First-principles data

1. TiCu2Si (F-43m): WC unit cell volume (16 atoms) 206.0 Å³
2. Ga13Ge2 (R-3m): RPBE unit cell volume (hexagonal axes) 1160 Å³, number of atoms in the cell 45
3. AgTe (F-43m): DFT (LDA) unit cell volume 231.2 Å³, number of atoms in the cell 8, volume per atom 28.90 Å³
4. KCuCl3 (Cmcm): r2SCAN+rVV10 unit cell volume 545.0 Å³, number of formula units Z 4
5. orthorhombic NaBF4: SevenNet-0+D3(BJ) (machine-learned potential) unit cell volume 287.0 Å³, number of formula units Z 4
6. Ta4Ru2NiAl9 (P4mm): PET-OMat-S (machine-learned potential) unit cell volume 246.7 Å³, number of atoms in the cell 16
7. Hf3ZrO8 (P-1): DFT (r2SCAN) unit cell volume (24 atoms) 266.6 Å³
8. wurtzite GaN: revTPSS unit cell volume (4 atoms) 46.40 Å³
9. Mg3Ni4Pd2Sb3 (Imm2): hybrid DFT (HSE06) unit cell volume 364.9 Å³, number of atoms in the cell 24, volume per atom 15.20 Å³
10. K4TeO5 (P4_2/mnm): hybrid DFT (HSE06) unit cell volume 729.2 Å³, number of atoms in the cell 40
11. C6H22Br4N2Sn (P-1): r2SCAN+D3(BJ) unit cell volume (Z = 1) 397.7 Å³, volume per atom 11.36 Å³
12. Al2WO6 (P-31m): WC unit cell volume (9 atoms) 84.72 Å³
13. Co2B (I4/mcm): SevenNet-l3i5 (machine-learned potential) unit cell volume 104.5 Å³, number of formula units Z 4
14. CaSrTi2O6 (P4/mmm): MACE-MPA-0+D3(BJ) (machine-learned potential) unit cell volume 117.8 Å³, number of formula units Z 1
15. La5YP2S4 (P1): DFT-PBEsol unit cell volume 293.8 Å³, number of formula units Z 1
16. Li2Cd3GeTe3Se2S (P1): r2SCAN+rVV10 unit cell volume (Z = 1) 324.4 Å³
17. Co15CuB16 (Pm): DFT (r2SCAN) unit cell volume (32 atoms) 244.2 Å³
18. C22H12S2 (P2_1): SevenNet-0+D3(BJ) (machine-learned potential) unit cell volume (72 atoms) 716.1 Å³
19. GeSc2Te4 (I-4m2): PET-MAD-S 1.6 (machine-learned potential) unit cell volume (Z = 2) 413.4 Å³
20. Ti2MoWAg6Al6 (Fmmm): DFT-PBEsol unit cell volume 1018 Å³, number of formula units Z 4
21. Sc4GeTe4 (P2_1/m): r2SCAN+rVV10 unit cell volume (36 atoms) 970.9 Å³, volume per atom 26.97 Å³
22. Co2Pt3Ni (C2/m): DFT-PBEsol unit cell volume (Z = 2) 156.5 Å³
23. ZnSnS2 (Pmmm): DFT (r2SCAN) unit cell volume 244.0 Å³, number of formula units Z 3
24. BeZrN2 (P3m1): DFT (r2SCAN) unit cell volume 42.60 Å³, number of formula units Z 1, volume per atom 10.65 Å³